## Ir<sub>3</sub>O<sub>8</sub>Ti (space group R-3, rhombohedral)
DFT (LDA) results
unit cell volume (hexagonal axes): 340.3 Å³
number of atoms in the cell: 36

## GeMg<sub>4</sub>S<sub>2</sub>Te<sub>3</sub> (space group Cm, monoclinic)
DFT-PBEsol results
unit cell volume: 461.3 Å³
number of atoms in the cell: 20

## CaIrRuSi<sub>2</sub> (space group I-4m2, tetragonal)
DFT-PBEsol results
unit cell volume (Z = 2): 165.2 Å³

## O<sub>11</sub>Rb<sub>2</sub>Ta<sub>4</sub> (space group P-3m1, trigonal)
DFT-r2SCAN results
unit cell volume (Z = 1): 246.8 Å³

## Zr2Cu (space group I4/mmm)
PET-MAD-S 1.6 (machine-learned potential) results
unit cell volume (6 atoms): 115.9 Å³
volume per atom: 19.32 Å³

## Zn3CdTeSe2S (space group Cm)
DFT-r2SCAN results
unit cell volume: 395.8 Å³
number of atoms in the cell: 16

## AgBa<sub>2</sub>Mg<sub>3</sub> (space group R-3m, rhombohedral)
DFT-r2SCAN results
unit cell volume (hexagonal axes, 18 atoms): 570.9 Å³

## Al<sub>2</sub>HfN<sub>5</sub>Zr<sub>2</sub> (space group R-3m, rhombohedral)
vdW-DF-cx results
unit cell volume (hexagonal axes, Z = 3): 317.9 Å³

## wurtzite CdTe (space group P6<sub>3</sub>mc, hexagonal)
PET-OMAD-S (machine-learned potential) results
unit cell volume: 137.1 Å³
number of atoms in the cell: 4

## Bi<sub>2</sub>Te (space group P-3m1, trigonal)
r²SCAN+rVV10 results
unit cell volume (9 atoms): 316.3 Å³
volume per atom: 35.14 Å³

## Ge<sub>4</sub>Si<sub>2</sub>Ta<sub>3</sub> (space group C222, orthorhombic)
PET-MAD-S 1.6 (machine-learned potential) results
unit cell volume: 276.2 Å³
number of formula units Z: 2

## IZr (space group P-3m1, trigonal)
rev-vdW-DF2 results
unit cell volume: 114.6 Å³
number of formula units Z: 2

## vacancy-ordered double perovskite Cs2HfBr6 (space group Fm-3m)
DFT-PBEsol results
unit cell volume (36 atoms): 1254 Å³

## B<sub>3</sub>Hf<sub>2</sub>In (space group P-3m1, trigonal)
DFT-r2SCAN results
unit cell volume: 156.1 Å³
number of atoms in the cell: 12

## AgNb<sub>2</sub>Te<sub>4</sub> (space group P3m1, trigonal)
rev-vdW-DF2 results
unit cell volume: 180.3 Å³
number of atoms in the cell: 7

## Ca<sub>2</sub>FeN<sub>2</sub> (space group C2/m, monoclinic)
DFT-PBE results
unit cell volume: 312.8 Å³
number of atoms in the cell: 20